- Pd2CuIn (#123): PBEsol unit cell volume (Z = 1) 59.85 Å³
- Er4WN4 (#87): r2SCAN unit cell volume (Z = 2) 256.5 Å³, volume per atom 14.25 Å³
- AgTlTe (Pnma): MACE-MPA-0 (machine-learned potential) unit cell volume (12 atoms) 353.1 Å³, volume per atom 29.42 Å³
- LaBr (Fm-3m): PBE unit cell volume 229.5 Å³, number of atoms in the cell 8
- XeF2 (#139): PET-OMAD-S+D3(BJ) (machine-learned potential) unit cell volume (Z = 2) 124.1 Å³
- TaMnNi (#74): r2SCAN unit cell volume 161.2 Å³, number of formula units Z 4
- Hf3Pt2 (#164): HSE06 unit cell volume (5 atoms) 105.9 Å³
- PtNi2 (#71): vdW-DF-C09 unit cell volume (6 atoms) 73.07 Å³
- Hg2SCN (#12): optB88-vdW unit cell volume 459.8 Å³, number of atoms in the cell 20
- GeC (#44): HSE03 unit cell volume (Z = 6) 145.2 Å³, volume per atom 12.10 Å³
- La2CoSn (#160): PBEsol unit cell volume (hexagonal axes) 286.6 Å³, number of formula units Z 3, volume per atom 23.89 Å³
- Y2Ni2Ga7Ge (I4mm): r2SCAN unit cell volume (Z = 2) 414.7 Å³, volume per atom 17.28 Å³
- Sc6BiSb2As3 (#12): r2SCAN unit cell volume (24 atoms) 554.2 Å³
- K2YPaSe4 (#10): r2SCAN+rVV10 unit cell volume (Z = 1) 231.8 Å³, volume per atom 28.98 Å³
- RbCoF3 (#123): PBEsol unit cell volume (5 atoms) 67.73 Å³, volume per atom 13.55 Å³
- KCu3S2 (#12): B3LYP (remark: it relaxed far from the starting structure) unit cell volume 497.3 Å³, number of atoms in the cell 24